Within r2SCAN meta-GGA, Ba2YNbO6 in Fm-3m is found to have a highest zero-field quadrupole resonance frequency of the O nuclei of 0.220 MHz.
Ag3AsO4 in P-43n was studied in r2SCAN meta-GGA, where its highest zero-field quadrupole resonance frequency of the O nuclei equals 2.14 MHz.
Ba<sub>2</sub>GaNbO<sub>6</sub> in Fm-3m was studied in r2SCAN meta-GGA, where its highest zero-field quadrupole resonance frequency of the O nuclei equals 0.859 MHz.
Within r2SCAN+rVV10, double perovskite Cs<sub>2</sub>AgAsBr<sub>6</sub> is found to have a highest zero-field quadrupole resonance frequency of the Br nuclei of 140 MHz.